Simulation summary

Compound  Space group  Case  Theory  Remark  Result
VMo2Te4Se2  P3m1  -  r2SCAN+rVV10  -  distance to the convex hull 74 meV atom⁻¹; cohesive energy (E_coh) 4.06 eV atom⁻¹; D(EF) 0.19 per eV per atom; bare Sommerfeld coefficient 3.96 mJ/(mol K²); calculated density 6.81 g/cm³; spin-orbit-corrected formation energy per atom -0.455 eV atom⁻¹
Nb6WMn  I4/mmm  -  DFT (r2SCAN)  -  distance to the convex hull 53 meV atom⁻¹; cohesive energy (E_coh) 6.19 eV atom⁻¹; D(EF) 0.99 per eV per atom; bare Sommerfeld coefficient 18.64 mJ/(mol K²); calculated density 9.67 g/cm³; spin-orbit-corrected formation energy per atom 0.035 eV atom⁻¹
Zr3Rh2PdZnIn2  Amm2  -  DFT (r2SCAN)  -  distance to the convex hull 9 meV atom⁻¹; cohesive energy (E_coh) 4.97 eV atom⁻¹; D(EF) 0.65 per eV per atom; bare Sommerfeld coefficient 13.86 mJ/(mol K²); calculated density 8.85 g/cm³
Ag2HgGeTe2Se2  C2  -  r2SCAN+rVV10, harmonic  -  r2SCAN first phonon gap ω_top/ω_bottom (no gap = 1) 1.1; ZPVE (r²SCAN) 20.8 meV atom⁻¹; entropy of lattice vibrations at 298 K at the r2SCAN level 380.0 J/(mol K)
Mg3Rh2PtIn3  P-62m  -  PBEsol+DMFT  -  electronic heat capacity coefficient 9.477 mJ/(mol K²)
Sc3Ni2Cu3  P-62m  -  DFT (r2SCAN)  -  distance to the convex hull 53 meV atom⁻¹; cohesive energy (E_coh) 4.43 eV atom⁻¹; D(EF) 0.68 per eV per atom; bare Sommerfeld coefficient 12.88 mJ/(mol K²); calculated density 5.94 g/cm³
molybdenum mononitride (MoN)  P63/mmc  -  PBEsol+DMFT  -  electronic heat capacity coefficient 1.922 mJ/(mol K²)
Eu3Si2As4  P21/c  -  r2SCAN+rVV10  -  distance to the convex hull 0.0 meV atom⁻¹; cohesive energy (E_coh) 4.25 eV atom⁻¹; D(EF) 0.35 per eV per atom; bare Sommerfeld coefficient 7.47 mJ/(mol K²); calculated density 6.10 g/cm³
AgAu2Sn3  Pnma  -  DFT (r2SCAN)  -  distance to the convex hull 59 meV atom⁻¹; cohesive energy (E_coh) 3.29 eV atom⁻¹; D(EF) 0.33 per eV per atom; bare Sommerfeld coefficient 4.74 mJ/(mol K²); calculated density 10.58 g/cm³; spin-orbit-corrected formation energy per atom -0.038 eV atom⁻¹
KTl2UI6  R3  -  r2SCAN+U  -  CV,m at 50 K 191 J/(mol K); CV,m at 100 K 231 J/(mol K); CV,m at 200 K 244 J/(mol K); CV,m at 298 K 247 J/(mol K); CV,m at 600 K 249 J/(mol K); CV,m at 1000 K 249 J/(mol K)
Zr2OsCo  R-3m  -  PBEsol+DMFT  not the ground state  electronic heat capacity coefficient 21.216 mJ/(mol K²)
TiVSn2S8  P-3m1  -1.2% biaxial strain in the (0001) plane  PBEsol+DMFT  -  electronic heat capacity coefficient 36.40 mJ/(mol K²)